Calculated properties

| formula | symmetry | method | remark | result |
|---|---|---|---|---|
| InAgCl4 | I-4 | HSE | doubtful: it relaxed to a cell whose proportions differ from the given one's by over 8% | cell volume V 429.6 Å³; number of formula units Z 2 |
| ZrSrO3 | Cmcm | HSE | - | unit cell volume 554.8 Å³; number of atoms in the cell 40 |
| Pd2SrB2 | Fddd | r²SCAN | - | unit-cell volume (Z = 8) 641.1 Å³ |
| Au6NbTa3 | Amm2 | HSE | - | cell volume 347.1 Å³; number of formula units Z 2 |
| Cu2SrSb2 | P4/nmm | GGA-PBE | - | unit cell volume 229.8 Å³; number of atoms in the cell 10 |
| Sn3NiBa | I4mm | SG4 | - | cell volume V (10 atoms) 247.0 Å³ |
| In5LiS4Se4 | P-42m | GGA-PBEsol | - | volume of the unit cell (Z = 1) 363.8 Å³ |
| YCdCsF6 | P312 | PET-MAD-S 1.6 (machine-learned potential) | - | cell volume 195.3 Å³; number of atoms in the cell 9 |
| SrTeH2F4 | P-1 | GGA-PBEsol | - | cell volume 174.0 Å³; number of atoms in the cell 8 |
| NiTa5 | P4/mmm | r²SCAN | - | cell volume V 101.0 Å³; number of formula units Z 1 |
| Ga2Au5Nb | Pbam | r²SCAN | - | unit-cell volume 290.9 Å³; number of formula units Z 2; volume per atom 18.18 Å³ |
| Fe2CrCSn | P4/mmm | r²SCAN | - | unit cell volume (5 atoms) 61.95 Å³; volume per atom 12.39 Å³ |
| pyrite-type MgTe2 | - | r2SCAN+rVV10 | - | unit cell volume (12 atoms) 349.9 Å³; volume per atom 29.16 Å³ |
| Zn10AuPd | C2/m | r²SCAN | - | unit cell volume (24 atoms) 341.0 Å³ |
| CuNO3 | Pnma | HSE06+D3 | - | cell volume V (Z = 4) 246.0 Å³ |
| Ti2K2F4Br3Cl | I4mm | r²SCAN | - | unit-cell volume 539.4 Å³; number of atoms in the cell 24 |
| SnCdLiNaTe4 | I-4 | PET-MAD-S 1.6+D3(BJ) (machine-learned potential) | - | cell volume (Z = 2) 553.5 Å³ |
| MoDyO4F | P21/c | r²SCAN | - | cell volume V 389.5 Å³; number of atoms in the cell 28 |
| PtNi5 | C2/m | MEAM (force field) | - | unit cell volume 140.9 Å³; number of atoms in the cell 12 |
| Hf3Ti2S5Se5 | Cm | r2SCAN+rVV10 | - | unit cell volume (30 atoms) 685.3 Å³ |
| AuAlWO6 | Pc | r²SCAN | - | volume of the conventional unit cell 196.9 Å³; number of formula units Z 2 |
| Fe5B3 | I4/mcm | r²SCAN | - | cell volume 286.7 Å³; number of atoms in the cell 32 |
| marcasite-type NiSb2 | - | GGA-PBE | - | unit-cell volume 129.5 Å³; number of formula units Z 2 |
| ilmenite-type SnMnO3 | - | GGA-PBEsol | - | unit cell volume (hexagonal axes, Z = 6) 358.3 Å³ |
| cubic perovskite ZrPbO3 | - | MS2 | - | cell volume V 71.24 Å³; number of atoms in the cell 5 |
| fcc Ir | Fm-3m | AM05 | - | unit cell volume 55.92 Å³; number of atoms in the cell 4 |
| Ni3ScGe2 | C2/m | r²SCAN | - | cell volume (36 atoms) 499.3 Å³ |
| NiVY | P4/nmm | r²SCAN | - | conventional cell volume (6 atoms) 110.9 Å³ |
| LaNi3 | R-3m | r²SCAN | - | cell volume V (hexagonal axes) 541.1 Å³; number of formula units Z 9 |
| CuH2 | P42/mnm | DFT-LDA | - | unit cell volume 41.54 Å³; number of atoms in the cell 6 |
| Be2MgN2 | P-3m1 | PET-OMat-S (machine-learned potential) | - | unit-cell volume (Z = 1) 38.72 Å³ |
| BeNiCr2O5 | Pbam | r²SCAN | - | unit cell volume (Z = 4) 337.7 Å³; volume per atom 9.380 Å³ |